Simulation summary

| compound | space group | system | theory | remark | result |
|---|---|---|---|---|---|
| Mn2AuC | C2/m, No. 12 | - | DFT-PBEsol | - | volume 11.6 Å³ per atom |
| zinc-blende ZnTe | - | zinc-vacancy-assisted migration of zinc-site gallium, q=-1 | DFT-r2SCAN | this method missed its lab check | migration barrier (in all three dimensions) 1.64 eV |
| Sc5RhAg4 | P4/mmm, No. 123 | - | DFT-r2SCAN | - | nearest neighbours (Sc–Rh) 2.82 Å; nearest neighbours (Sc–Ag) 2.93 Å |
| Cd3ZnTe4 | P-43m, No. 215 | substitutional aluminum on the zinc site (Al_Zn), under the most favorable growth conditions for the defect | r2SCAN+rVV10 with HSE06 band edges | - | formation energy with Fermi level at valence band top (charge +1) -0.96 eV; formation energy with Fermi level at valence band top (charge 0) 0.74 eV |
| Ag2AlBSe4 | I-4, No. 82 | - | DFT-HSE06 | - | calculated least direct gap 2.41 eV; calculated band gap with spin-orbit coupling 2.35 eV |
| TaW2MnB4 | Pmm2, No. 25 | - | DFT-r2SCAN | - | bulk modulus 301 GPa |
| Ba3SmInS6 | R-3c | at 300 K | r2SCAN+rVV10 | - | median free path (heat carriers) 35 nm; median speed (heat carriers) 2.4 km/s; median lifetime (heat carriers) 13 ps |
| BaAcS2 | R-3m, No. 166 | (10-17) facet | DFT-r2SCAN | - | surface energy 0.65 J/m² |
| half-Heusler NbRuSb | F-43m | - | DFT-r2SCAN | - | calculated band gap 0.57 eV |
| Rb2KIrBr6 | Fm-3m, No. 225 | - | DFT-HSE06 | - | calculated band gap 3.06 eV |
| Hf2NbC2 | C2/c, No. 15 | - | DFT-r2SCAN | - | reflectance (450 nm) 42 %; reflectance (550 nm) 42 %; reflectance (633 nm) 47 %; reflectance (650 nm) 47 % |
| IrPdZn6 | Pmm2, No. 25 | - | DFT-r2SCAN | - | reflectance (450 nm) 52 %; reflectance (550 nm) 56 %; reflectance (633 nm) 62 %; reflectance (650 nm) 63 % |
| WRhIr4 | Cmmm, No. 65 | - | DFT-r2SCAN | - | states at Fermi level with spin-orbit coupling 0.61 per eV per atom; cohesive energy with spin-orbit coupling 6.63 eV/atom |
| CrVAsO6 | P4_2nm, No. 102 | 300 K | r2SCAN+U | - | cubic forces at classical thermal displacements percent of harmonic 12; four phonon percent of heat carrying phonons scattering 3; tunnelling percent of conductivity 2 |
| Gd2MgRhO6 | P2_1/c, No. 14 | - | DFT-r2SCAN | - | magnetisation 1.31 T; spin polarisation at Fermi level 100 % |
| Fm-3m KCl(100) on I-42m Cu2HgSiTe4(001) | - | - | r2SCAN+rVV10 with HSE06 band edges | - | valence offset (film less substrate) -3.32 eV; conduction offset (film less substrate) 2.58 eV |